1. orthorhombic Ru$_4$Zr$_2$TaGe$_2$Si$_2$ [Immm]: r2SCAN+D3(BJ) unit cell volume (22 atoms) 340.2 Å³
2. orthorhombic Ga$_2$Ca$_3$Ge$_2$ [Immm]: r2SCAN meta-GGA volume of the unit cell 335.6 Å³, number of atoms in the cell 14
3. cubic AlCu$_2$Ni [F$\bar{4}$3m]: SevenNet-0 (machine-learned potential) unit cell volume 191.8 Å³, number of formula units Z 4
4. hexagonal RuHf$_6$Te$_2$ [P$\bar{6}$2m]: DFT (PBE) cell volume V (Z = 1) 190.8 Å³